Simulation summary

Formula & Symmetry & Case & Functional & Result \\
\hline
NaCaLuH6 & P-6 & at 10 GPa & PBEsol & lowest zone-center optical phonon frequency (negative if imaginary) 92.52 1/cm \\
infinite-layer SrCuO$_2$ & - & +1.5% uniaxial strain along [100] & PET-OMAD-S (machine-learned potential) & lowest zone-center optical phonon frequency (negative if imaginary) 142.3 1/cm \\
MgCdSi2As4 & I-4 & +2.4% uniaxial strain along [110] & r2SCAN & lowest zone-center optical phonon frequency (negative if imaginary) 65.35 1/cm; mean electronic dielectric constant ε$_∞$ 10.03; mean long-wavelength refractive index 3.166 \\
YInSc$_2$Te$_2$ & P4mm, no. 99 & - & HSE06 & lowest zone-center optical phonon frequency (negative if imaginary) 38.25 1/cm \\
LiSbSe2 & R-3m & - & PET-OMat-S (machine-learned potential) & lowest zone-center optical phonon frequency (negative if imaginary) 24.74 1/cm \\
Sc2CuAl & P4/mmm & - & HSE06 & lowest zone-center optical phonon frequency (negative if imaginary) 129.5 1/cm \\
Ta$_2$GaB & P6$_3$/mmc, no. 194 & - & PBEsol & lowest zone-center optical phonon frequency (negative if imaginary) 64.67 1/cm; ab-plane electron-phonon resistivity at 300 K 15.75 micro-ohm cm; phonon-limited resistivity along the c axis at 300 K 12.09 micro-ohm cm; electron-phonon coupling constant λ 0.185; electron MFP at 300 K 15.70 nm \\
Ti$_2$IClBr$_4$ & Pm, no. 6 & - & r2SCAN+D3(BJ) & lowest zone-center optical phonon frequency (negative if imaginary) 43.15 1/cm \\